Simulation summary

At the r2SCAN+SOC level, electrons in Cd4ZnO5 (I4) (remark: The undoped crystal's own electrons and holes change the coefficient by 10 μV/K or more up to 10¹⁸ per cm³ at 300 K, up to 10¹⁹ at 600 K and up to 10¹⁹ at 900 K, and the second set's often at heavier doping and lower temperature too. Those values hang on the gap, and on giving electrons and holes the same relaxation time. r2SCAN usually makes a gap too narrow. HSE06 gives these bands a gap of 1.05 eV) shows a thermopower at 900 K for a doping level of 1e+18 cm⁻³ of -66 μV/K, a thermopower at 900 K for a doping level of 1e+19 cm⁻³ of -81 μV/K and a thermopower at 900 K for a doping level of 1e+20 cm⁻³ of -72 μV/K.
According to DFT-HSE06, the B_Ga–Al_Ga center in gallium mononitride has a μ_spin(q = +1) of 1 μB and a μ_spin(q = 0) of 0 μB.
At the HSE06+SOC level, holes in NaY(PO4)F (C2/m) (remark: The holes are so heavy that they may hop rather than move in bands, which the calculation assumes) shows a thermopower at 300 K for a doping level of 1e+18 cm⁻³ of 814 μV/K, a thermopower at 300 K for a doping level of 1e+19 cm⁻³ of 616 μV/K, a thermopower at 300 K for a doping level of 1e+20 cm⁻³ of 418 μV/K and a thermopower at 300 K for a doping level of 1e+21 cm⁻³ of 222 μV/K.
According to r2SCAN+rVV10, SrSe2 (Pnma) has an electron mass parallel to the b-axis of 0.24 m₀, a me*[100] of 0.49 m₀ and an electron effective mass along the c axis of 2.0 m₀.
According to MS2, Ir1 Li1 Sn1 Zr1 (F-43m, #216) has a heat of formation of -0.8 eV atom⁻¹.
In the lab, CaAl2O4 (P21/c) shows a refractive index of 1.643 (at 589 nm) and a size of the birefringence of 0.02 (single crystal, at 589 nm). According to DFT-HSE06, calcium monoaluminate (P2_1/m, #11) has an electronic dielectric constant of 3.01, an index of refraction of 1.73, a Δn of 0.015, a sub-bandgap reflectance of 0.072 and an electronic dipole polarizability of 6.92 Å³ per formula unit.
At the DFT-HSE06 level, the (101) face of Li1 O1 Rb1 (Pnma, #62) (terminated by 2 Rb over O, from the bulk band edges) shows a surface ionization energy of 3.2 eV.
According to DFT-r2SCAN, the (101) face of zircon-type lutetium orthoarsenate (terminated by Lu over 2 O, from the bulk band edges) has a surface EA of 1.6 eV.
At the DFT-r2SCAN level, Ca1 Rh2 Y1 Zn1 (Imm2, #44) shows a high-frequency edge of the phonon DOS of 243 cm⁻¹, an average phonon wavenumber of 135 cm⁻¹, a Debye temperature from the mean lattice vibrational frequency of 259 K, a width of the largest phonon bandgap of 0 cm⁻¹, a vibrational zero-point energy of 25.1 meV per atom and a cv at 298 K of 0.299 J/(g K).
According to r2SCAN+rVV10, Bi1 In1 Mg1 (Pnma, #62) has an absorptive part of the interband relative permittivity at 0.5 eV of 19, an absorptive part of the interband relative permittivity at 0.75 eV of 22, an absorptive part of the interband relative permittivity at 1 eV of 61, an absorptive part of the interband relative permittivity at 1.25 eV of 55, an absorptive part of the interband relative permittivity at 1.5 eV of 45 and an absorptive part of the interband relative permittivity at 2 eV of 27.
According to rVV10, Pt1 S3 Se5 Sn2 W1 (Pm, #6) has a B0 of 32 GPa.
According to DFT-r2SCAN, B1 K1 O8 P2 Zn1 (C2/c, #15) has an effective mass of electrons of 0.61 m₀.